First-principles data

Compound  Symmetry  Case  Theory  Remark  Result
CdCu2O2  #141  -  r2SCAN+U+rVV10  -  bulk modulus B 108 GPa
HgRuTh  #63  99Ru Mössbauer parameters  r2SCAN meta-GGA  -  Ru isomer shift relative to Ru metal -0.13 mm/s; quadrupole coupling eQV_zz at the Ru site -0.92 mm/s; principal EFG component Vzz at the Ru site -11.9 ×10²¹ V/m²; electric field gradient asymmetry η at the ruthenium nucleus 0.26
VCl2·2H2O  C2/m  -  HSE06 hybrid DFT  -  computed E_gap 4.2 eV
RhAgS2  #166  p-type conduction  r2SCAN + spin-orbit coupling  The undoped crystal's own electrons and holes change the coefficient by 10 μV/K or more up to 10¹⁸ per cm³ at 600 K and up to 10¹⁹ at 900 K, and the second set's often at heavier doping and lower temperature too. Those values, of which some even have their sign reversed, hang on the gap, and on giving electrons and holes the same relaxation time. r2SCAN usually makes a gap too narrow. HSE06 gives these bands a gap of 1.64 eV  S (900 K, doping 1e+18 cm⁻³) -244 μV K⁻¹; S (900 K, doping 1e+19 cm⁻³) 489 μV K⁻¹; S (900 K, doping 1e+20 cm⁻³) 433 μV K⁻¹; S (900 K, doping 1e+21 cm⁻³) 240 μV K⁻¹
glassy AlN  -  interstitial N  HSE06 hybrid DFT  this method missed its lab check in oxides; a learned potential made the glass; often inside a band  SD of vertical charge transition level from E_VBM across defect sites (q: -2 → -3) 0.41 eV
Ga2RhNiLa  #129  -  r2SCAN meta-GGA  -  principal EFG component Vzz at the La site 2.42 ×10²¹ V/m²; electric field gradient asymmetry η at the lanthanum nucleus 0.00; La NQCC (absolute value) 12.1 MHz; highest La NQR frequency 2.58 MHz; principal EFG component Vzz at the Ni site 3.30 ×10²¹ V/m²; electric field gradient asymmetry η at the nickel nucleus 0.00
PdBa2F6  #64  inner-shell 3d electrons of Pd atoms, reference: palladium, in space group 225  r2SCAN meta-GGA  -  initial-state contribution to the binding energy shift -0.59 eV
In2BaP2  #194  -  PET-OMat-S (machine-learned potential)  -  softest optical mode frequency at q = 0 (negative if unstable) 37.21 cm^-1; directionally averaged lattice thermal conductivity κL at 300 K 4.910 W/(m K); 300 K lattice thermal conductivity (LTC) transverse to the c axis 5.417 W/(m K); lattice thermal conductivity in the c direction at 300 K 3.896 W/(m K); isotropic average of the lattice thermal conductivity tensor at 300 K in the absence of isotopic disorder 4.931 W/(m K)